At the DFT-r2SCAN level, a dilute boron-on-germanium substitution (B(Ge)) in dysprosium titanium germanide DyTiGe (space group P4/nmm, no. 129) (remark: with a chemical potential of -2.39 eV for the replaced atom) shows a heat of solution from its element of -0.30 eV.
At the DFT-r2SCAN level, Rh as a dilute alloying solute in hexagonal close-packed rhenium (remark: it replaces Re) shows a heat of solution from its element of -0.55 eV, a heat of solution at saturation of 0.14 eV, a change of volume of -1.3 Å³ per solute atom and a strongest binding with a neighbouring vacancy of 0.01 eV.